Computed values

Task: estimate the DFT (r2SCAN) result for neutral antisite iron on the cobalt sublattice (Fe_{Co}) in Ti2FeCoSb2 (I-42d, #122) (periodic cell with 24 atoms) (remark: doubtful).
Answer: mean outward displacement of first-shell atoms from the defect site 0.023 Å and largest host-atom relaxation distance 0.045 Å

Task: estimate the DFT (r2SCAN) result for a neutral tellurium vacancy defect (v_{Te}) (site 2 of 2) in La6Sb2AsTe3 (P-1, #2) (periodic cell with 36 atoms).
Answer: mean outward displacement of first-shell atoms from the defect site -0.004 Å and largest host-atom relaxation distance 0.038 Å

Task: estimate the DFT (r2SCAN) result for a neutral I vacancy (next to 1 Rb and 5 Tl) in RbTl3I4 (Cmmm) (32-atom cell).
Answer: mean outward displacement of first-shell atoms from the defect site -0.103 Å and largest host-atom relaxation distance 0.413 Å

Q: What does DFT (r2SCAN) give for neutral antisite zirconium on the lead sublattice (Zr_{Pb}) in Zr5Pb3Se (P63/mcm, #193) (periodic cell with 36 atoms)?
A: The mean outward displacement of first-shell atoms from the defect site is -0.029 Å and the largest host-atom relaxation distance is 0.147 Å.

Q: What does DFT (r2SCAN) give for neutral antisite bismuth on the calcium sublattice (Bi_{Ca}) (9-fold site) in Ca5Si2Bi (Fmmm, #69) (periodic cell with 32 atoms)?
A: The mean outward displacement of first-shell atoms from the defect site is -0.006 Å and the largest host-atom relaxation distance is 0.313 Å.

Q: What does DFT (r2SCAN) give for a neutral niobium vacancy defect (v_{Nb}) (site 1 of 2) in Nb2Mo4IrAl (Pm, #6) (periodic cell with 32 atoms)?
A: The mean outward displacement of first-shell atoms from the defect site is -0.039 Å and the largest host-atom relaxation distance is 0.155 Å.

Task: estimate the DFT (r2SCAN) result for a neutral Rb vacancy in RbK2Bi (Fm-3m) (32-atom cell).
Answer: mean outward displacement of first-shell atoms from the defect site -0.304 Å and largest host-atom relaxation distance 0.304 Å

Task: estimate the DFT (r2SCAN) result for a neutral silicon vacancy defect (v_{Si}) in MgZnSiO4 (Pmc21, #26) (periodic cell with 28 atoms).
Answer: mean outward displacement of first-shell atoms from the defect site 0.241 Å and largest host-atom relaxation distance 0.376 Å

Q: What does DFT (r2SCAN) give for neutral antisite scandium on the antimony sublattice (Sc_{Sb}) in Sc4CoSb (C2/c, #15) (periodic cell with 24 atoms)?
A: The mean outward displacement of first-shell atoms from the defect site is 0.030 Å and the largest host-atom relaxation distance is 0.370 Å.

Task: estimate the DFT (r2SCAN) result for a neutral As vacancy (9-fold site) in Zr2TiPdNi3As4 (P1) (33-atom cell).
Answer: mean outward displacement of first-shell atoms from the defect site -0.137 Å and largest host-atom relaxation distance 0.470 Å

Q: What does DFT (r2SCAN) give for a neutral Sr vacancy in SrCuGa6 (P4/mmm) (32-atom cell)?
A: The mean outward displacement of first-shell atoms from the defect site is -0.040 Å and the largest host-atom relaxation distance is 0.071 Å.

Task: estimate the DFT (r2SCAN) result for a neutral Ba vacancy in Ba2ZnReO6 (Fm-3m) (40-atom cell).
Answer: mean outward displacement of first-shell atoms from the defect site 0.052 Å and largest host-atom relaxation distance 0.079 Å